First-principles data

With DFT (r2SCAN), we obtain for La<sub>2</sub>PdSn<sub>2</sub> (space group C2/m) a net spin moment (with spin-orbit coupling) of 0.18 μB per formula unit.
With DFT (r2SCAN), we obtain for Ba<sub>8</sub>Pt<sub>4</sub>Sc<sub>3</sub>O<sub>18</sub> (space group Pm-3m) a net spin moment (with spin-orbit coupling) of 0.38 μB per formula unit.
Calculations on Cs5UO6 (space group C2/m) with DFT (r2SCAN) yield a net spin moment (with spin-orbit coupling) of 0.61 μB per formula unit.
With DFT (r2SCAN), we obtain for TlSr<sub>4</sub>Al<sub>2</sub>O<sub>9</sub> (space group I4/mmm) a net spin moment (with spin-orbit coupling) of 0.23 μB per formula unit.
With r²SCAN+U, we obtain for Ce<sub>3</sub>Th<sub>3</sub>O<sub>11</sub> (space group Pm) a net spin moment (with spin-orbit coupling) of 1.97 μB per formula unit.
Calculations on Ba4GeBi (space group C2/c) with DFT (r2SCAN) yield a net spin moment (with spin-orbit coupling) of 0.88 μB per formula unit.
With DFT (r2SCAN), we obtain for Ti<sub>2</sub>CBi (space group R-3m) a net spin moment (with spin-orbit coupling) of 0.31 μB per formula unit.
Calculations on Ba<sub>4</sub>AuS<sub>3</sub> (space group Pmmm) with r²SCAN+rVV10 yield a net spin moment (with spin-orbit coupling) of 0.22 μB per formula unit.
With r²SCAN+U, we obtain for Co7Sb2O12 (space group C2) a net spin moment (with spin-orbit coupling) of 3.00 μB per formula unit.
Calculations on BaBiTeO<sub>6</sub> (space group P312) with DFT (r2SCAN) yield a net spin moment (with spin-orbit coupling) of 0.95 μB per formula unit.